{"formula": "2H-tungsten disulfide", "case": "Ru incorporated on the W sublattice", "xc": "r2SCAN+rVV10 with HSE06 band edges", "photoluminescence linewidth at room temperature for recombination of a conduction-band electron with the defect in charge state +1 [eV]": 0.22}
{"formula": "huntite (CaMg3(CO3)4)", "case": "Li incorporated on the Ca sublattice", "xc": "r2SCAN with HSE06 band edges", "remark": "further charges may be stable", "photoluminescence linewidth at room temperature for recombination of a conduction-band electron with the defect in charge state 0 [eV]": 0.87}
{"formula": "tetragonal SiS2", "sg": "I-42d", "case": "As on Si's site", "xc": "r2SCAN with HSE06 band edges", "PL band width W(300 K) for hole capture by the -1 state [eV]": 0.44}
{"formula": "barium fluorosilicate (BaSiF6)", "sg": "No. 166", "case": "vacancy on the F sublattice", "xc": "r2SCAN with HSE06 band edges", "PL band width W(300 K) for hole capture by the 0 state [eV]": 1.06}